crystal; space group; functional; remark; net magnetic moment [μB per formula unit]
V3SeI3Br4; P1; r²SCAN+U+rVV10; -; 6.00
CoCu3Sc4; P4/mmm; r²SCAN; -; 0.58
Ba4OSb2; P4/nmm; r²SCAN; -; 0.00
LiClO4 (lithium perchlorate); Pnma; r²SCAN; -; 0.00
ThCo2Sn2; P4/nmm; r²SCAN; -; 0.00
CoFe3PdNi; Pm; r²SCAN; another spin order may be lower; 11.32
BaGa2Ge2O8; C2/c; r²SCAN+rVV10; -; 0.00
FeMn3Pd3; P1; LDA; -; 0.00
Co4TaZn3; I4/mmm; r²SCAN; -; 0.00
CrO6TeY; P-31c; r²SCAN+U; -; 0.00
IrK2O4; C2/m; r²SCAN; other calculations of this phase find no net moment; 1.00
CaMgCdN2; P3m1; r²SCAN; -; 0.00